Simulation summary

[Boltzmann equation in the hybrid HSE06] tetragonal CuNiMnO₄ (space group P4₁22), temperature: 300: mean width of the phonons, as a share of their frequency, at 300 K by the Boltzmann equation in HSE06 = 2.14 %, share of the lattice thermal conductivity that is tunnelling between modes at 300 K by the Boltzmann equation in HSE06 = 19.83 %
[Boltzmann equation in the hybrid HSE06] LaCu2O4 (space group C2/m), temperature: 300: mean width of the phonons, as a share of their frequency, at 300 K by the Boltzmann equation in HSE06 = 1.79 %, share of the lattice thermal conductivity that is tunnelling between modes at 300 K by the Boltzmann equation in HSE06 = 5.70 %